Computed values

| Crystal | Symmetry | Method | Remark | Result |
|---|---|---|---|---|
| CrVO4-type VPO4 | Cmcm | DFT (PBE) | not the ground state | cell volume V (Z = 4) 266.9 Å³ |
| InBi | P4/nmm | DFT (PBEsol) | - | volume of the conventional unit cell (Z = 2) 117.2 Å³ |
| NdCo2Cd | Pmma | r2SCAN meta-GGA | doubtful | volume of the unit cell (8 atoms) 151.0 Å³; volume per atom 18.87 Å³ |
| GdFeNi4 | Pmma | r2SCAN meta-GGA | - | unit cell volume 165.1 Å³; number of formula units Z 2 |